DFT results

Compound & Space group & Case & Functional & Surface energy σ [J m-2] \\
\hline
full-Heusler AuBa$_{2}$Sb(111) surface & - & - & r²SCAN+rVV10 & 0.6 \\
silver telluride (AgTe$_{5}$) & Cmcm, orthorhombic & (001)-oriented surface & r²SCAN+rVV10 & 0.3 \\